First-principles data

When CF<sub>2</sub>Sc<sub>2</sub> in P-3m1, trigonal is calculated with r2SCAN+D3(BJ), the unit-cell volume is 60.84 Å³, the number of atoms in the cell is 5 and the volume per atom is 12.17 Å³. When Li<sub>5</sub>PbSn in R3m, rhombohedral is calculated with r2SCAN meta-GGA, the unit cell volume (hexagonal axes, Z = 3) is 390.0 Å³. When YCrS3 in Pnma is calculated with r2SCAN meta-GGA, the cell volume (20 atoms) is 363.6 Å³ and the volume per atom is 18.18 Å³. We ran GFN1-xTB (tight binding) on titanium(IV) oxide(B) in C2/m, monoclinic and found that its unit cell volume (Z = 8) is 253.8 Å³ and its volume per atom is 10.57 Å³. We ran MACE-MPA-0 (machine-learned potential) on Cu<sub>2</sub>Ga<sub>2</sub>SeTe<sub>3</sub> in Cm, monoclinic and found that its cell volume V is 862.6 Å³ and its number of atoms in the cell is 32. When AlB2-type ZrB2 in P6/mmm is calculated with DFT (PBE), the volume of the unit cell is 30.72 Å³, the number of atoms in the cell is 3 and the volume per atom is 10.24 Å³. We ran r2SCAN+U+rVV10 on VRe2O9 in Cmc21 and found that its unit cell volume (Z = 4) is 714.7 Å³. We ran r2SCAN meta-GGA on FeCoSn2 in P2/m and found that its unit cell volume is 212.3 Å³ and its number of atoms in the cell is 12. We ran HSE06 hybrid DFT on O<sub>4</sub>Pb<sub>3</sub>Sn in I4mm, tetragonal and found that its unit cell volume (Z = 2) is 336.4 Å³. When MgPb<sub>4</sub>S<sub>4</sub>Se<sub>2</sub>Sn in Pm, monoclinic is calculated with DFT-LDA, the conventional cell volume is 296.4 Å³ and the number of formula units Z is 1. When WC-type HfS in P-6m2 is calculated with mBEEF, the unit cell volume is 33.43 Å³, the number of formula units Z is 1 and the volume per atom is 16.72 Å³. We ran DFT (PBEsol) on Zn5S4Se in R3m and found that its unit-cell volume (hexagonal axes, 30 atoms) is 595.3 Å³. We ran DFT (PBEsol) on AsB<sub>2</sub>P in P-4m2, tetragonal and found that its conventional cell volume is 50.24 Å³, its number of formula units Z is 1 and its volume per atom is 12.56 Å³. We ran r2SCAN meta-GGA on Ge<sub>2</sub>Mg<sub>2</sub>Pb<sub>4</sub>S<sub>7</sub>Se in Fmm2, orthorhombic and found that its cell volume V (64 atoms) is 1483 Å³. We ran BEEF-vdW on rutile-type cobaltous fluoride and found that its volume of the unit cell (Z = 2) is 74.58 Å³. We ran r2SCAN meta-GGA on Hf<sub>2</sub>NNi<sub>5</sub> in Pmma, orthorhombic and found that its unit cell volume (48 atoms) is 580.3 Å³. We ran HSE06 hybrid DFT on LiCu2VS3Se in Cm and found that its unit cell volume (Z = 2) is 362.8 Å³. We ran r2SCAN+D3(BJ) on S<sub>4</sub>Te<sub>2</sub>VZr<sub>2</sub> in Cm, monoclinic and found that its unit cell volume is 450.1 Å³, its number of formula units Z is 2 and its volume per atom is 25.00 Å³. When GaInNSb in P3m1, trigonal is calculated with DFT (PBE), the cell volume V is 91.96 Å³, the number of formula units Z is 1 and the volume per atom is 22.99 Å³. We ran PBE+U on F<sub>9</sub>Mg<sub>3</sub>MnRb in P-6c2, hexagonal and found that its volume of the conventional unit cell (Z = 2) is 532.6 Å³ and its volume per atom is 19.02 Å³. We ran r2SCAN meta-GGA on Ga<sub>2</sub>LaPd<sub>4</sub> in P4<sub>2</sub>/mnm, tetragonal and found that its volume of the unit cell (Z = 2) is 248.2 Å³. We ran revPBE on cubic molybdic anhydride and found that its unit cell volume is 56.34 Å³ and its number of formula units Z is 1. When B2 ScCu in Pm-3m is calculated with DFT (PBEsol), the conventional cell volume is 33.03 Å³, the number of atoms in the cell is 2 and the volume per atom is 16.52 Å³. We ran r2SCAN+rVV10 on CdI2-type manganous iodide and found that its unit cell volume is 100.7 Å³ and its number of atoms in the cell is 3.